Simulation summary

Calculations on SnO2 [I-42d] with r²SCAN yield a bulk modulus K of 13 GPa. In the lab, SnO2 (rutile, P42/mnm) shows a bulk modulus of 212.3 GPa.
With PBEsol, we obtain for Cu2ZnHfS4 [I-42m] (+1.6% biaxial strain in the (001) plane, other dimensions held) (remark: doubtful) a ⟨ε_∞⟩ of 8.470 and a direction-averaged n(0) of 2.910.
Calculations on an As atom occupying a vanadium lattice site (As_V) in D022 vanadium trialuminide [No. 139] (1 in 9) with SOGGA11 yield a substitution energy E_sub of 2.30 eV.
With r²SCAN, we obtain for tetragonal Th2Al [No. 140] an area of the smallest commensurate cell on diamond(001) with at most 2% strain of 152 Å² and a misfit strain for the best simple match to diamond(001) of 11.1 %.
With HSE06 with spin-orbit coupling where it matters, over all directions, we obtain for orthorhombic InSiPS [No. 31] a conduction-band effective mass of 0.39 m₀.
With r²SCAN, we obtain for rhombohedral Ag3Al4 [No. 160] an ω_p of 6.32 eV, an rms band velocity at the Fermi level of 9.83 ×10⁵ m/s, a ρ_0 × λ of 13.0 ×10⁻¹⁶ Ω m², a ħω_p,min of 6.31 eV, a maximum Drude plasma frequency of 6.32 eV and a resistivity scaling figure of merit ρλ for the best axis of 12.7 ×10⁻¹⁶ Ω m².
With r2SCAN+rVV10, we obtain for EuHgSnS4 [Ama2] a shear modulus G of 21.0 GPa, a Young modulus of 54.1 GPa, a ν of 0.29, a calculated density of 5.70 g/cm^3, an incompressibility K of 40.6 GPa and an elastic anisotropy (universal index) of 0.44. Measurements on EuHgSnS4 (orthorhombic) find a density of 5.599 g/cm³ (single crystal, calculated from X-ray cell).
With HSE06, we obtain for In6GaN7 [R3] (+1.2% uniaxial strain along [1-100]) a calculated E_gap of 0.69 eV.
Calculations on La2PdAl7 [I41md] with r²SCAN yield a shear modulus G of 49.5 GPa, a Young modulus of 124 GPa, a ν of 0.25, a calculated density of 4.59 g/cm^3, an incompressibility K of 81.3 GPa and an elastic anisotropy (universal index) of 0.32.
Calculations on an Ag interstitial defect (Ag_i) in monoclinic ordered Bi2Se0.5S2.5 [No. 12] with a hydrogen-like model (on r2SCAN+rVV10's band mass) (remark: a hydrogen-like estimate) yield a depth of the donor charge transition level from the CBM of 0.00 eV.
Calculations on rhombohedral CaPb3Br8 [No. 166] with r2SCAN+rVV10 yield an average volume per atom of 34.5 Å³/atom.
With r²SCAN, we obtain for Ti5ZnGa3 [P63/mcm] a first-neighbor distance r(Ti–Ga) of 2.61 Å, a first-neighbor distance r(Ti–Zn) of 2.69 Å and a Ti–Ti nearest-neighbor distance of 2.70 Å.